Task: estimate the MS-PBEl result for monoclinic Ti₄CoNiAl₅ [Pm, monoclinic].
Answer: unit cell volume 169.7 Å³ and number of atoms in the cell 11

Task: estimate the r2SCAN meta-GGA result for rhombohedral Sc₆CO₆ [R3̄m, rhombohedral].
Answer: unit cell volume (hexagonal axes, 39 atoms) 446.2 Å³

Q: What does r2SCAN+rVV10 give for monoclinic KBa₄Cl₁₀ [C2/m, monoclinic]?
A: The volume of the unit cell is 957.0 Å³ and the number of atoms in the cell is 30.

Q: What does r2SCAN+D3(BJ) give for Mg2VI6 [C2/m]?
A: The conventional cell volume (18 atoms) is 607.3 Å³.

Task: estimate the DFT (PBEsol) result for monoclinic CdZn₃W₄O₁₆ [P2, monoclinic].
Answer: volume of the conventional unit cell 271.2 Å³ and number of formula units Z 1

Q: What does DFT-LDA give for hexagonal ZrWS₄ [P6̄m2, hexagonal]?
A: The unit cell volume (6 atoms) is 113.6 Å³.

Q: What does r2SCAN meta-GGA give for hexagonal PbHOBr [P6₃mc, hexagonal]?
A: The conventional cell volume is 161.8 Å³ and the number of formula units Z is 2.

Q: What does rev-vdW-DF2 give for triclinic GeAsF₇ [P1, triclinic]?
A: The unit cell volume (Z = 1) is 151.5 Å³ and the volume per atom is 16.83 Å³.

Q: What does DFT (PBEsol) give for orthorhombic Zr₂VAlN₂ [Imm2, orthorhombic]?
A: The volume of the conventional unit cell (Z = 2) is 163.7 Å³ and the volume per atom is 13.64 Å³.

Task: estimate the HSE06 hybrid DFT result for LaYO3 [P21/m].
Answer: cell volume V 186.3 Å³ and number of formula units Z 2

Q: What does PET-OMAD-S (machine-learned potential) give for monoclinic In₈PAs₇ [Pm, monoclinic]?
A: The unit cell volume is 446.3 Å³ and the number of formula units Z is 1.

Q: What does r2SCAN meta-GGA give for rhombohedral Cs₂SrP₂O₆ [R3̄m, rhombohedral]?
A: The conventional cell volume (hexagonal axes) is 582.4 Å³ and the number of atoms in the cell is 33.

Task: estimate the DFT (PBEsol) result for CaCO3-IIIb [P-1].
Answer: unit cell volume (20 atoms) 239.7 Å³

Q: What does r2SCAN meta-GGA give for tetragonal SrPtAl₂Si [I4mm, tetragonal]?
A: The volume of the unit cell (10 atoms) is 196.3 Å³.

Q: What does DFT (PBEsol) give for hexagonal YRu₃Si₂ [P6/mmm, hexagonal]?
A: The conventional cell volume is 94.20 Å³ and the number of atoms in the cell is 6.

Q: What does rigid-ion Morse (force field) give for orthorhombic Sc₂SnO₅ [Cmcm, orthorhombic]?
A: The cell volume V is 427.9 Å³ and the number of formula units Z is 4.

Q: What does DFT (PBEsol) give for half-Heusler TiRuSb [F4̄3m, cubic]?
A: The unit cell volume (12 atoms) is 225.3 Å³ and the volume per atom is 18.77 Å³.

Q: What does HSE06 hybrid DFT give for cubic Cs₂ScAgCl₆ [Fm3̄m, cubic]?
A: The conventional cell volume is 1176 Å³ and the number of formula units Z is 4.

Q: What does SevenNet-0 (machine-learned potential) give for tetragonal WTeO₆ [P4/mmm, tetragonal]?
A: The conventional cell volume is 113.4 Å³ and the number of atoms in the cell is 8.

Q: What does BEEF-vdW give for trigonal GeAlSbSe [P3m1, trigonal]?
A: The unit cell volume is 121.4 Å³ and the number of atoms in the cell is 4.

Q: What does rev-vdW-DF2 give for hexagonal AuS [P6₃/mmc, hexagonal]?
A: The conventional cell volume is 75.47 Å³ and the number of atoms in the cell is 4.

Task: estimate the PET-MAD-S 1.6 (machine-learned potential) result for TiPd4 [I4/m].
Answer: volume of the conventional unit cell (Z = 2) 149.9 Å³

Q: What does r2SCAN+U give for La3GdCu2O8 [P4mm]?
A: The volume of the conventional unit cell is 195.7 Å³ and the number of atoms in the cell is 14.

Q: What does optB86b-vdW give for monoclinic CsLaP₄O₁₂ [P2₁, monoclinic]?
A: The volume of the unit cell is 588.6 Å³ and the number of formula units Z is 2.